Calculated properties

Pr3SmPd2Sn2O14 (#25), neutral oxygen vacancy by r²SCAN (remark: 4f moments left out) -> change of the net moment by a vacancy 0.00 μB
K3BiAs6Se12 (P-3), neutral As vacancy by r2SCAN+rVV10 -> change of the net moment by a vacancy 1 μB